{"compound": "monoclinic C7H7CaNO6", "space_group": "C2/c", "method": "HSE06", "computed minimum direct energy gap [eV]": 5.05, "bandgap calculated with spin–orbit coupling (SOC) [eV]": 5.03}
{"compound": "rhombohedral Ta2NiAl3", "space_group": "R-3m", "method": "PBEsol+DMFT", "highest long-lived on-site d-electron moment in the paramagnetic (PM) phase [μB]": 0.057, "max. instantaneous d moment [μB]": 0.991}
{"compound": "tetragonal ScMg2Ge", "space_group": "P4/mmm", "method": "r2SCAN", "Im ε_inter at ħω = 3 eV": 15, "Im ε_inter at ħω = 5 eV": 10}
{"compound": "trigonal Zn3CoO4", "space_group": "P3m1", "method": "HSE06", "V/N [Å3/atom]": 11.9}
{"compound": "monoclinic Ba6As2NBr3", "space_group": "C2/m", "method": "r2SCAN+rVV10", "electron effective mass m* [m0]": 0.60}
{"compound": "SnS2", "space_group": "R-3m", "system": "+4.5% uniaxial strain along [1-100], other dimensions held", "method": "PBEsol0", "computed direct band gap [eV]": 2.972, "observed": "unstrained SnS2 (CdI2 type, P-3m1): smallest direct gap 2.88 eV (single crystal, forbidden direct transitions, optical absorption)"}
{"compound": "cubic La3Cu3Sb4", "space_group": "I-43d", "system": "mobile holes (h⁺)", "method": "r2SCAN + SOC", "remark": "The undoped crystal's own electrons and holes change the coefficient by 10 μV/K or more up to 10¹⁹ per cm³ at 600 K and up to 10²⁰ at 900 K, and the second set's often at heavier doping and lower temperature too. Those values, of which some even have their sign reversed, hang on the gap, and on giving electrons and holes the same relaxation time. r2SCAN usually makes a gap too narrow. HSE06 gives these bands a gap of 0.40 eV", "maximum power factor per unit relaxation time (PF/τ) at 300 K [×10¹⁰ W/(m K² s)]": 8.8, "maximum power factor per unit relaxation time (PF/τ) at 600 K [×10¹⁰ W/(m K² s)]": 21, "maximum power factor per unit relaxation time (PF/τ) at 900 K [×10¹⁰ W/(m K² s)]": 33}
{"compound": "rock salt BaSe", "method": "RPBE", "elastic stiffness coefficient c33 [GPa]": 67.9, "elastic stiffness coefficient c44 [GPa]": 15.8, "elastic stiffness coefficient c66 [GPa]": 15.8}
{"compound": "rhombohedral Zr5C3N2", "space_group": "R-3m", "method": "r2SCAN", "electron-phonon coupling strength": 0.39, "partial λ of the lowest three phonon branches relative to λ_tot [%]": 9, "critical temperature for superconductivity [K]": 0.61, "anisotropic superconducting transition temperature [K]": 0.61, "Tc (McMillan) [K]": 0.72, "Tc^AD [K]": 0.73}
{"compound": "tetragonal Ba2Pd4BiAs3", "space_group": "P-4m2", "method": "r2SCAN", "CIELAB lightness L*": 70, "a* value": 13, "CIELAB b*": 22, "CIELAB chroma C*": 25}
{"compound": "AlAsO4", "space_group": "I-4", "method": "r2SCAN", "computed logarithmic volume derivative of the minimum direct bandgap [eV]": -2.30, "K [GPa]": 22.2, "observed": "AlAsO4 (trigonal, P3121): bulk modulus 36 GPa"}
{"compound": "NiCr2SnO6", "space_group": "R3", "method": "HSE06", "lowest ω_opt(Γ) (< 0 if imaginary) [cm^-1]": 188.7}